Computed values

Task: estimate the DFT-r2SCAN result for Mg2O3Zn in Cc.
Answer: density-of-states mass of conduction electrons 0.33 mₑ, effective density of states in the conduction band at room temperature 4.8e+18 cm⁻³, spacing of the two lowest CBs 4.69 eV, hole effective mass 3.2 mₑ, hole DOS mass m_dh 7.2 mₑ and effective density of states in the valence band at room temperature 4.9e+20 cm⁻³

Task: estimate the DFT-r2SCAN result for F6HgNaRh in P-31c.
Answer: density-of-states mass of conduction electrons 2.4 mₑ, effective density of states in the conduction band at room temperature 9.1e+19 cm⁻³, spacing of the two lowest CBs 0.74 eV, hole effective mass 21 mₑ, hole DOS mass m_dh 35 mₑ and effective density of states in the valence band at room temperature 5.3e+21 cm⁻³